| Crystal | Symmetry | Method | Remark | Magnetic moment per formula unit [μB] |
|---|---|---|---|---|
| rhombohedral LiAlTe<sub>2</sub> | R3 | r2SCAN+rVV10 | - | 0.00 |
| orthorhombic VFe<sub>3</sub>Rh<sub>4</sub> | Pmma | r2SCAN | - | 11.35 |
| Co8Si2VGe | Pm | PBE | another spin order may be lower | 2.38 |
| hexagonal Li<sub>2</sub>BC | P-6m2 | r2SCAN | - | 0.00 |
| wurtzite InP | P6<sub>3</sub>mc | r2SCAN+rVV10 | - | 0.00 |
| triclinic Sn<sub>3</sub>Se<sub>7</sub> | P1 | r2SCAN+rVV10 | - | 0.00 |
| Bi4CoS7 | C2/m | r2SCAN | - | 0.00 |
| Fe4Co3PdB4 | Amm2 | r2SCAN | another spin order may be lower | 13.73 |
| cubic VNiSi | F-43m | PBE | another spin order may be lower | 0.90 |
| paramelaconite (Cu<sub>4</sub>O<sub>3</sub>) | - | r2SCAN+U | - | 0.00 |
| monoclinic K<sub>2</sub>V<sub>9</sub>O<sub>19</sub> | C2/m | r2SCAN | another spin order may be lower | 9.0 |
| SrIn2AsP | P-3m1 | PBE | - | 0.00 |
| Eu2Pd4CuAu | P4/mmm | r2SCAN | - | 0.00 |
| orthorhombic Ag<sub>2</sub>HgSiO<sub>4</sub> | Fmm2 | r2SCAN+rVV10 | - | 0.00 |
| trigonal AgTaNbS<sub>4</sub> | P3m1 | r2SCAN+rVV10 | - | 0.00 |
| hexagonal ZrCuSi | P6<sub>3</sub>/mmc | PBE | - | 0.00 |